DFT results

r2SCAN+rVV10 on a learned potential's paths run on orthorhombic PbCl2, migration of the lead vacancy, ion charge: 2, path: the easiest finished: migration energy = 0.88 eV
RPA+ on r2SCAN's orbitals run on SiO2, interstitial sulfur (S_{i}) diffusion, α-quartz, q=-2 (remark: this method missed its lab check) finished: migration energy barrier in the [0 0 1] direction = 0.49 eV
CCSD(T) embedded in RPA+ run on HfSiO4, interstitial nitrogen (N_{i}) diffusion, zircon-type, q=-3 (remark: this method missed its lab check) finished: migration energy barrier in the [0 1 0] direction = 1.64 eV
HSE06 hybrid DFT run on AlAs, interstitial silicon (Si_{i}) diffusion, zinc-blende, q=+2 (remark: At the highest saddle the closed shell isn't the lowest electronic state) finished: three-dimensional diffusion barrier = 1.50 eV